Crystal & Space group & Functional & Result \\
\hline
Ca2PtZn & Amm2, #38 & r2SCAN & Ca 3d PDOS at EF (states/eV/Ca atom) 0.44; Pt 5d PDOS at EF (states/eV/Pt atom) 0.13; Zn 3d PDOS at EF (states/eV/Zn atom) 0.007 \\
VRh8Ga2 & C2/m, #12 & r2SCAN & V 3d PDOS at EF (states/eV/V atom) 0.72; Rh 4d PDOS at EF (states/eV/Rh atom) 0.88; Ga 4s PDOS at EF (states/eV/Ga atom) 0.038; Ga 4p PDOS at EF (states/eV/Ga atom) 0.16 \\
LaNi2Sn2 & P21/m, #11 & r2SCAN & La 5d PDOS at EF (states/eV/La atom) 0.75; La 4f PDOS at EF (states/eV/La atom) 0.091; Ni 3d PDOS at EF (states/eV/Ni atom) 0.59; Sn 5s PDOS at EF (states/eV/Sn atom) 0.041; Sn 5p PDOS at EF (states/eV/Sn atom) 0.39 \\
RuRh2Pt & R-3m, #166 & r2SCAN & Ru 4d PDOS at EF (states/eV/Ru atom) 0.96; Rh 4d PDOS at EF (states/eV/Rh atom) 0.91; Pt 5d PDOS at EF (states/eV/Pt atom) 0.69 \\
Ni13Ga3Ge6 & P3121, #152 & r2SCAN & Ni 3d PDOS at EF (states/eV/Ni atom) 0.49; Ga 4s PDOS at EF (states/eV/Ga atom) 0.032; Ga 4p PDOS at EF (states/eV/Ga atom) 0.19; Ge 4s PDOS at EF (states/eV/Ge atom) 0.043; Ge 4p PDOS at EF (states/eV/Ge atom) 0.23 \\
Mg4CuGa5 & I4, #79 & r2SCAN & Cu 3d PDOS at EF (states/eV/Cu atom) 0.060; Ga 4s PDOS at EF (states/eV/Ga atom) 0.032; Ga 4p PDOS at EF (states/eV/Ga atom) 0.36 \\
Ca3Pd2Au & Cmmm, #65 & r2SCAN & Ca 3d PDOS at EF (states/eV/Ca atom) 0.23; Pd 4d PDOS at EF (states/eV/Pd atom) 0.067; Au 5d PDOS at EF (states/eV/Au atom) 0.031 \\
Mg2Ni3P & P63/mmc, #194 & r2SCAN & Ni 3d PDOS at EF (states/eV/Ni atom) 0.76; P 3p PDOS at EF (states/eV/P atom) 0.55 \\
Ba3Rh7Si2 & R-3m, #166 & r2SCAN & Ba 5d PDOS at EF (states/eV/Ba atom) 0.24; Rh 4d PDOS at EF (states/eV/Rh atom) 0.63; Si 3p PDOS at EF (states/eV/Si atom) 0.22 \\
Pt2As & P63/mmc, #194 & r2SCAN & Pt 5d PDOS at EF (states/eV/Pt atom) 0.19; As 4s PDOS at EF (states/eV/As atom) 0.048; As 4p PDOS at EF (states/eV/As atom) 0.36 \\
YPdPtIn & P-6m2, #187 & r2SCAN & Y 4d PDOS at EF (states/eV/Y atom) 0.68; Pd 4d PDOS at EF (states/eV/Pd atom) 0.17; Pt 5d PDOS at EF (states/eV/Pt atom) 0.23; In 5s PDOS at EF (states/eV/In atom) 0.047; In 5p PDOS at EF (states/eV/In atom) 0.83 \\
Ta7Mo & R-3m, #166 & r2SCAN & Ta 5d PDOS at EF (states/eV/Ta atom) 0.92; Mo 4d PDOS at EF (states/eV/Mo atom) 0.68 \\